Formula  Symmetry  System  Method  Remark  Defect formation energy E^f for a mid-gap Fermi level [eV]
As2Se2S  No. 12  Se-site N, Wyckoff position 4i (0.27, 0, 0.33), at the chemical potential limit that most favours the defect  r²SCAN+rVV10 with HSE06 band edges  further charges may be stable  2.23